First-principles data

Within PBEsol+DMFT, Pt2Pd2Zn (space group Immm) is found to have an electronic heat capacity coefficient of 10.440 mJ/(mol K²).
Within first-order quasi-harmonic phonons in HSE06 (with r2SCAN's k-mesh correction), SrLa2Si6ON10 (space group #100) is found to have an average linear thermal expansion coefficient at 300 K (HSE06) of 3.5 ppm/K, an average linear CTE (300–1000 K, HSE06) of 4.9 ppm/K, a mode-averaged Gruneisen parameter ⟨γ⟩ from HSE06 at T = 300 K of 0.75, a HSE06 thermal pressure coefficient at 300 K of 1.55 MPa/K, a Reuss bulk modulus B_R at 300 K (HSE06) of 145.2 GPa and a C_p(300 K) from HSE06 of 316 J/(mol K).